We ran r²SCAN on cubic ordered V$_{3}$Ge$_{0.5}$Si$_{0.5}$ (Pm$\bar{3}$) and found that its conventional cell volume is 104.2 Å³ and its number of atoms in the cell is 8.

When monoclinic Hf$_{3}$Zr$_{3}$Zn$_{2}$O$_{2}$ (Cm) is calculated with vdW-DF3-opt2, the unit cell volume is 326.2 Å³, the number of formula units Z is 2 and the volume per atom is 16.31 Å³.

We ran r²SCAN on rhombohedral B$_{5}$P$_{3}$Sb$_{2}$ (R3m) and found that its cell volume V (hexagonal axes) is 425.3 Å³, its number of formula units Z is 3 and its volume per atom is 14.18 Å³.

When orthorhombic TiVO$_{4}$ (Pmma) is calculated with r²SCAN+rVV10, the unit cell volume (12 atoms) is 133.2 Å³.